First-principles data

At the OFR2 level, Ga1 Sc1 Zn2 (P4/mmm, tetragonal) shows a volume of the unit cell (4 atoms) of 64.28 Å³.
According to r2SCAN+rVV10, Al1 Ga2 Pd2 (P$\bar{3}$m1, trigonal) has a unit cell volume of 79.29 Å³ and a number of atoms in the cell of 5.
According to DFT (r2SCAN), Ga1 La1 Pd1 Si1 (Cmcm, orthorhombic) has a conventional cell volume (Z = 4) of 329.6 Å³.
According to PET-OMat-S (machine-learned potential), CsCl-type NiTi has a unit-cell volume (2 atoms) of 27.12 Å³.
According to DFT (r2SCAN), niobium dioxyfluoride (NbO$_{2}$F) (Amm2, orthorhombic) has a unit-cell volume of 241.8 Å³ and a number of atoms in the cell of 16.
According to DFT (r2SCAN), Be1 Cl1 H1 (P2$_{1}$2$_{1}$2$_{1}$, orthorhombic) has a cell volume V (Z = 4) of 168.1 Å³ and a volume per atom of 14.01 Å³.
At the SCAN+rVV10 level, As1 Bi1 K1 Rb5 (P3m1, trigonal) shows a volume of the unit cell of 363.3 Å³ and a number of formula units Z of 1.
According to DFT (PBEsol), germanium dioxide (GeO$_{2}$) (C2/m, monoclinic) has a unit cell volume (18 atoms) of 178.1 Å³.
At the DFT (PBEsol) level, Gd1 O2 (C2/m, monoclinic) shows a volume of the unit cell of 157.8 Å³ and a number of atoms in the cell of 12.
At the SevenNet-l3i5 (machine-learned potential) level, ordered Pd$_{3}$In$_{0.5}$Al$_{0.25}$Ga$_{0.25}$ (I4/mmm, tetragonal) shows a cell volume (32 atoms) of 505.6 Å³.
At the DFT (PBE) level, As1 P4 (I4/mmm, tetragonal) shows a cell volume of 178.9 Å³ and a number of atoms in the cell of 10.
According to DFT (PBEsol), Rb3AuGe4 (Pmmn) has a cell volume V (Z = 2) of 515.7 Å³ and a volume per atom of 32.23 Å³.
According to CHGNet 0.3.0+D3(BJ) (machine-learned potential), rhombohedral barium titanate has a unit cell volume (hexagonal axes) of 196.8 Å³ and a number of atoms in the cell of 15.
According to PET-OMat-S (machine-learned potential), Al8AsN7 (F-43m) has a cell volume of 768.8 Å³ and a number of formula units Z of 4.
According to r2SCAN+rVV10, As3 Ba2 U1 (C2/m, monoclinic) has a unit cell volume (24 atoms) of 759.4 Å³.
According to r2SCAN+U, Ni2 O6 Te1 (P4$_{2}$/mnm, tetragonal) has a unit cell volume of 182.2 Å³ and a number of atoms in the cell of 18.
According to rev-vdW-DF2, Nb1 Se7 Sn3 Te1 (P3m1, trigonal) has a cell volume (12 atoms) of 296.0 Å³.
According to DFT (PBEsol), ordered HgTe$_{0.5}$S$_{0.5}$ (Fmmm, orthorhombic) has a volume of the unit cell of 806.0 Å³ and a number of atoms in the cell of 32.
At the DFT (r2SCAN) level, Li2PuZr2S6 (C2/m) shows a unit-cell volume (22 atoms) of 460.2 Å³.
At the DFT (PBEsol) level, ordered Ca$_{3}$Mg$_{0.5}$Cd$_{1.5}$In (I4mm, tetragonal) shows a cell volume of 657.9 Å³ and a number of atoms in the cell of 24.
At the hybrid DFT (HSE06) level, In3 Pt2 (C2/m, monoclinic) shows a volume of the unit cell (Z = 2) of 200.8 Å³.
At the r2SCAN+SOC level, Au3 P2 (P$\bar{4}$m2, tetragonal) shows a unit cell volume of 90.34 Å³ and a number of atoms in the cell of 5.
At the CHGNet 0.3.0 (machine-learned potential) level, Au1 Mn1 (Pm$\bar{3}$m, cubic) (remark: not the ground state) shows a volume of the conventional unit cell of 33.46 Å³, a number of atoms in the cell of 2 and a volume per atom of 16.73 Å³.
According to rev-vdW-DF2, Ta1 Te3 (Cmcm, orthorhombic) has a cell volume V (Z = 4) of 425.0 Å³.
At the optB86b-vdW level, B19 TiPd (Pmma, orthorhombic) shows a unit cell volume of 61.40 Å³, a number of atoms in the cell of 4 and a volume per atom of 15.35 Å³.
According to RPBE, Ge1 Ni2 Zn1 (Fm$\bar{3}$m, cubic) has a unit-cell volume (16 atoms) of 205.4 Å³.
According to DFT (PBEsol), Ba2 O6 Ti1 Zr1 (Fm$\bar{3}$m, cubic) has a conventional cell volume of 542.8 Å³ and a number of formula units Z of 4.
According to DFT (r2SCAN), Zr4Mo (C2/m) has a cell volume of 213.9 Å³ and a number of atoms in the cell of 10.
According to DFT (LDA), fluorite calcium fluoride has a cell volume V (Z = 4) of 151.8 Å³.
At the rev-vdW-DF2 level, Mo1 Se4 Zr1 (P$\bar{6}$m2, hexagonal) shows a volume of the conventional unit cell (Z = 1) of 136.5 Å³ and a volume per atom of 22.74 Å³.
According to rSCAN, O1 Se1 Zr1 (F$\bar{4}$3m, cubic) has a unit cell volume (12 atoms) of 211.2 Å³ and a volume per atom of 17.60 Å³.
At the DFT (r2SCAN) level, NdIrH6 (R-3m) shows a cell volume (hexagonal axes) of 215.8 Å³ and a number of atoms in the cell of 24.